Simulation summary

Task: estimate the r²SCAN with HSE06 band edges result for Ge vacancy in Ge5Si11 (Cm) (site 2a at 0.87 0 0.06, in the growth that favours it most).
Answer: midgap formation energy 3.24 eV

Task: estimate the DFT-r2SCAN result for Pd5AuIn3 intermetallic (No. 193).
Answer: unscreened Drude plasma frequency ħω_p 5.20 eV, smallest principal Drude plasma energy ħω_p 5.00 eV, position of the lowest plasmon resonance 11.29 eV, plasmonic figure of merit −ε′/ε″ at 633 nm 0.74, α_s (opaque sample) 32 % and light transmittance τ_v of a 10 nm layer 40 %